titanium molybdenum nitride Ti2Mo2N3 (Cmmm) by DFT (PBEsol) => volume of the unit cell 145.9 Å³, number of formula units Z 2
Cu2Zn3F12 (R-3) by DFT (r2SCAN) => volume of the unit cell (hexagonal axes, Z = 3) 577.8 Å³